Simulation summary

LaB₆(111) on top of CaGa₄O₇(110) by r2SCAN+rVV10 (remark: this method failed a lab check: work of separation) → work of separation (WoS) 1.46 J m-2
Al(111) on top of NiMnSb(111) by r2SCAN+rVV10 → work of separation (WoS) 2.47 J m-2, closest atomic contact across the interface 2.49 Å, ΔΦ (film relative to the substrate) 0.193 eV
Ti₅Si₃(10-10) on top of Bi₁₂GeO₂₀(110) by r2SCAN+rVV10 (remark: this method failed a lab check: work of separation) → work of separation (WoS) 3.80 J m-2
Pd₁₃Te₃(100) on top of VP(10-10) by r2SCAN+rVV10 → work of separation (WoS) 3.03 J m-2, closest atomic contact across the interface 2.31 Å, ΔΦ (film relative to the substrate) -0.14 eV
SnSe(010) [Cmcm] on top of TiPtGe(100) by r2SCAN+rVV10 → work of separation (WoS) 1.38 J m-2, closest atomic contact across the interface 2.68 Å, interface dipole -0.53 eV
Ir(111) in contact with Si₃N₄(10−10) (β-silicon nitride type) by r2SCAN+rVV10 (remark: this method failed its lab check) → interfacial cleavage energy 2.40 J m-2, W_ad (capped at 2γ_metal) 2.40 J m-2, wetting angle θ 100 °
Cr(110) in contact with Ta-terminated TaN(10−11) (tungsten carbide type) by r2SCAN+rVV10 → interfacial cleavage energy 4.41 J m-2, W_ad (capped at 2γ_metal) 4.41 J m-2, wetting angle θ 66 °, metal–substrate distance 2.38 Å
WSi₂(001) on top of hexagonal MoS₂(0001), fit 2 by r2SCAN+rVV10 (remark: this method failed a lab check: work of separation) → work of separation (WoS) 0.598 J m-2
Ba₅Nb₄O₁₅(0001) on top of MgMoN₂(0001) by r2SCAN+rVV10 → work of separation (WoS) 2.69 J m-2, closest atomic contact across the interface 1.99 Å
TiAl(110) on top of InGaN₂(100) [wurtzite (11-20)] by r2SCAN+rVV10 (remark: this method failed a lab check: work of separation) → work of separation (WoS) 3.39 J m-2
InGaO₃(0001) on top of MgV₂O₆(10-1) by r2SCAN+rVV10 → work of separation (WoS) 1.07 J m-2, closest atomic contact across the interface 1.92 Å, interface dipole 0.28 eV
hexagonal BN(0001) on top of AlInAs₂(100) [zincblende (110)] by r2SCAN+rVV10 → work of separation (WoS) 0.263 J m-2, closest atomic contact across the interface 3.41 Å, interface dipole -0.311 eV
Cu₃Al(001) on top of TeO₂(101) by r2SCAN+rVV10 (remark: this method failed a lab check: work of separation) → work of separation (WoS) 1.26 J m-2
Im-3m Cr(110) on Pmmn CuTe(001) by r2SCAN+rVV10 → work of separation (WoS) 1.79 J m-2, closest atomic contact across the interface 2.64 Å, ΔΦ (film relative to the substrate) 0.16 eV
I4/mcm Hf2Ge(112) on Fm-3m Au(111) by r2SCAN+rVV10 → work of separation (WoS) 3.40 J m-2, closest atomic contact across the interface 2.55 Å, ΔΦ (film relative to the substrate) -2.06 eV
Ta₃B₂(100) on top of WN(10-10) by r2SCAN+rVV10 → work of separation (WoS) 3.35 J m-2, closest atomic contact across the interface 2.00 Å, ΔΦ (film relative to the substrate) -0.78 eV